{"compound": "rhombohedral CdPb4Se5", "space_group": "R-3m", "method": "PBEsol", "unit cell volume (hexagonal axes, Z = 3) [Å³]": 812.5}
{"compound": "tetragonal SnHfMg2O6", "space_group": "I4/m", "method": "MACE-MPA-0 (machine-learned potential)", "unit cell volume [Å³]": 246.5, "number of formula units Z": 2, "volume per atom [Å³]": 12.32}
{"compound": "monoclinic CuLiAg2Lu4S8", "space_group": "Cm", "method": "PBEsol", "volume of the conventional unit cell (Z = 2) [Å³]": 653.0, "volume per atom [Å³]": 20.41}
{"compound": "trigonal GaAl2NP2", "space_group": "P3m1", "method": "PBEsol", "conventional cell volume [Å³]": 102.8, "number of formula units Z": 1}
{"compound": "orthorhombic MoW2Ta", "space_group": "Immm", "method": "HSE06", "cell volume V [Å³]": 129.2, "number of formula units Z": 2}
{"compound": "cubic WZrK2O6", "space_group": "Fm-3m", "method": "r2SCAN", "unit cell volume [Å³]": 523.6, "number of formula units Z": 4}
{"compound": "hexagonal AlGaPt2Zr2", "space_group": "P-6m2", "method": "PBEsol", "unit cell volume (6 atoms) [Å³]": 100.6}
{"compound": "CaMnOsGe2", "space_group": "I-4m2", "method": "r2SCAN", "cell volume V (10 atoms) [Å³]": 178.7}
{"compound": "cubic rhenium(VI) oxide", "method": "LDA", "volume of the unit cell (4 atoms) [Å³]": 51.93, "volume per atom [Å³]": 12.98}
{"compound": "tetragonal Al5Sc4Mg", "space_group": "P4/mmm", "method": "r2SCAN", "conventional cell volume [Å³]": 191.2, "number of formula units Z": 1, "volume per atom [Å³]": 19.12}
{"compound": "orthorhombic VAgK2Se4", "space_group": "Fddd", "method": "r2SCAN+rVV10", "unit cell volume [Å³]": 2699, "number of atoms in the cell": 64, "volume per atom [Å³]": 42.17}
{"compound": "Y3MgZn4", "space_group": "R-3m", "method": "r2SCAN", "unit-cell volume (hexagonal axes) [Å³]": 512.6, "number of atoms in the cell": 24}
{"compound": "tetragonal Al7AuSr2", "space_group": "P-4m2", "method": "PBEsol", "unit-cell volume [Å³]": 212.5, "number of formula units Z": 1}
{"compound": "CdZnO2", "space_group": "P-4m2", "method": "LDA", "cell volume V [Å³]": 53.94, "number of atoms in the cell": 4}
{"compound": "monoclinic Bi2Ag2SeTe3", "space_group": "C2/m", "method": "PBEsol", "unit cell volume (16 atoms) [Å³]": 432.6}
{"compound": "rhombohedral GeSb2Se4", "space_group": "R-3m", "method": "rVV10", "cell volume (hexagonal axes, 21 atoms) [Å³]": 546.2}
{"compound": "tetragonal lithium chloride", "space_group": "P42/mnm", "method": "PBE0", "unit cell volume [Å³]": 171.6, "number of atoms in the cell": 8, "volume per atom [Å³]": 21.45}
{"compound": "hexagonal SnMgS2", "space_group": "P-6m2", "method": "rev-vdW-DF2", "conventional cell volume [Å³]": 234.2, "number of formula units Z": 2}
{"compound": "LaCuO2", "space_group": "P63/mmc", "method": "HISS", "conventional cell volume (8 atoms) [Å³]": 144.2}
{"compound": "trigonal GaInCu2O4", "space_group": "P-3m1", "method": "PBEsol", "unit cell volume [Å³]": 98.41, "number of atoms in the cell": 8}
{"compound": "TaNbN2", "space_group": "Amm2", "method": "SevenNet-0 (machine-learned potential)", "unit cell volume [Å³]": 176.4, "number of formula units Z": 4, "volume per atom [Å³]": 11.02}
{"compound": "Co3NiSiGe", "space_group": "P3m1", "method": "SevenNet-0 (machine-learned potential)", "unit cell volume (Z = 1) [Å³]": 66.73, "volume per atom [Å³]": 11.12}
{"compound": "monoclinic Ti5NbC2N2", "space_group": "C2", "method": "vdW-DF2", "unit-cell volume [Å³]": 251.0, "number of formula units Z": 2, "volume per atom [Å³]": 12.55}
{"compound": "monoclinic GaScSi2O7", "space_group": "C2", "method": "PBEsol", "unit cell volume [Å³]": 239.4, "number of atoms in the cell": 22, "volume per atom [Å³]": 10.88}
{"compound": "hexagonal Al9ZnMnW", "space_group": "P-6m2", "method": "SevenNet-0 (machine-learned potential)", "unit cell volume (Z = 1) [Å³]": 189.9}
{"compound": "monoclinic NpHBr6", "space_group": "C2/m", "method": "r2SCAN+rVV10", "unit cell volume (16 atoms) [Å³]": 494.1, "volume per atom [Å³]": 30.88}
{"compound": "shcherbinaite (vanadia)", "method": "PBEsol", "conventional cell volume [Å³]": 176.6, "number of atoms in the cell": 14}
{"compound": "monoclinic InPdF6", "space_group": "P21/c", "method": "PBEsol", "unit cell volume [Å³]": 227.0, "number of formula units Z": 2}
{"compound": "rhombohedral MoHgF6", "space_group": "R-3m", "method": "vdW-DF2", "unit-cell volume (hexagonal axes) [Å³]": 450.6, "number of atoms in the cell": 24}
{"compound": "rhombohedral W2Pb3O9", "space_group": "R-3c", "method": "LDA", "volume of the conventional unit cell (hexagonal axes, Z = 6) [Å³]": 1118}
{"compound": "tetragonal Cr4CoFe7O16", "space_group": "P-4m2", "method": "PBE+U", "unit cell volume (28 atoms) [Å³]": 311.9}
{"compound": "zinc-blende GaSb", "space_group": "F-43m", "method": "PBEsol", "unit cell volume [Å³]": 228.3, "number of atoms in the cell": 8}